| crystal | space group | method | result |
|---|---|---|---|
| HfZrTiGeO8 | P222 | r2SCAN+rVV10 | unit cell volume 123.1 Å³; number of atoms in the cell 12 |
| O2SeY2 | I4/mmm, tetragonal | HSE06 hybrid DFT | unit cell volume (10 atoms) 175.6 Å³ |
| Al5AuMoTi | Pmm2, orthorhombic | r2SCAN meta-GGA | cell volume 123.4 Å³; number of atoms in the cell 8 |
| MgZr2O5 | Cmcm | rigid-ion Morse (force field) | unit cell volume (32 atoms) 442.0 Å³ |
| O4PbSr2 | Cmce, orthorhombic | SevenNet-0 (machine-learned potential) | cell volume V 467.6 Å³; number of atoms in the cell 28; volume per atom 16.70 Å³ |
| paraguanajuatite (Bi2Se3) | - | PBE+D3(BJ) | unit cell volume (hexagonal axes) 421.7 Å³; number of formula units Z 3 |
| CoNi3Si8 | Pmmm | GFN1-xTB (tight binding) | unit-cell volume (12 atoms) 174.4 Å³ |
| Br7F3Nb2 | C2, monoclinic | r2SCAN+rVV10 | unit cell volume 1374 Å³; number of atoms in the cell 48 |
| InS | P63/mmc, hexagonal | HSE06+D3 | volume of the conventional unit cell 203.4 Å³; number of formula units Z 4 |
| Co3Ni3Pt2 | P-4m2, tetragonal | SevenNet-l3i5 (machine-learned potential) | conventional cell volume 96.86 Å³; number of formula units Z 1 |
| Sc5Pd4In | P4/mmm | r2SCAN meta-GGA | unit-cell volume (10 atoms) 187.8 Å³ |
| RbCaH3 | Pm-3m | r2SCAN meta-GGA | cell volume V (5 atoms) 92.05 Å³ |
| CdHg2Zn2Se5 | Imm2 | r2SCAN meta-GGA | cell volume V (20 atoms) 530.4 Å³; volume per atom 26.52 Å³ |
| MgY2NiCu | Cmmm | DFT (PBEsol) | volume of the unit cell 401.7 Å³; number of formula units Z 4 |
| GaAl2N3 | I-4m2 | DFT (PBEsol) | unit-cell volume (Z = 2) 129.3 Å³ |
| Ga2CS | P3m1 | DFT-LDA | unit cell volume 61.95 Å³; number of formula units Z 1; volume per atom 15.49 Å³ |